Computed values

La<sub>2</sub>NiPt<sub>3</sub>Zn<sub>4</sub> [P-4m2, #115]
functional: r²SCAN
main component V<sub>zz</sub> of the EFG tensor at La: 2.97 ×10²¹ V/m²
asymmetry parameter η of the La EFG tensor: 0.64
abs(C<sub>Q</sub>) for La: 14.8 MHz
highest pure quadrupole resonance frequency of lanthanum: 3.03 MHz
main component V<sub>zz</sub> of the EFG tensor at Ni: 0.97 ×10²¹ V/m²
asymmetry parameter η of the Ni EFG tensor: 0.00